First-principles data

Sc2O2Se (space group P-3m1)
functional: GAM
elastic Debye temperature: 493.1 K

cubic CdPb₃S₄ (space group Pm3̄m)
functional: MACE-MPA-0 (machine-learned potential)
elastic Debye temperature: 210.7 K

monoclinic Mg₃Y₄Co₂ (space group P2/m)
functional: DFT-PBEsol
elastic Debye temperature: 275.5 K

orthorhombic NbMoAs₂ (space group Imm2), m/n superlattice, m = 1, n = 1
functional: DFT-r2SCAN
elastic Debye temperature: 456.1 K

Rb4RhO4 (space group C2/m)
functional: DFT-PBEsol
elastic Debye temperature: 216.9 K

rhombohedral Na₃AuTe₂ (space group R3̄c)
functional: WC
elastic Debye temperature: 142.4 K

monoclinic Zn₂Hg₄TeSSe₄ (space group Cm), m/n superlattice, m = 1, n = 1
functional: Stillinger-Weber (force field)
elastic Debye temperature: 196.3 K

orthorhombic HfWTi₂C₄ (space group Pmmm)
functional: DFT-PBEsol
elastic Debye temperature: 695.8 K

tetragonal Sr₄Mn₄SnGe₃ (space group I4mm)
functional: DFT-r2SCAN
remark: not the ground state; doubtful
elastic Debye temperature: 283.7 K

orthorhombic Hg₃TeSe₂ (space group Cmc2₁)
functional: DFT-PBEsol
elastic Debye temperature: 140.1 K